Calculated properties

| crystal | functional | remark | electron barrier [eV] | hole barrier [eV] |
|---|---|---|---|---|
| TiC/α-Ga₂O₃(112̄0) interface | r2SCAN with HSE06 band edges | this method failed its lab check | -0.19 | 4.82 |
| Cr₃Si/Si(111) interface, with H segregated at the interface | r2SCAN with HSE06 band edges | this method failed its lab check | 0.50 | 0.62 |
| tetragonal FePt(100)/rhombohedral LaAlO₃(101̄4) interface | r2SCAN+rVV10 with HSE06 band edges | this method failed a lab check: a barrier's change between two metals on one substrate | 1.58 | 3.67 |
| orthorhombic Cr₃C₂(001)/cubic AlP(100) interface | r2SCAN+rVV10 with HSE06 band edges | this method failed a lab check: a barrier's change between two metals on one substrate | 1.22 | 1.05 |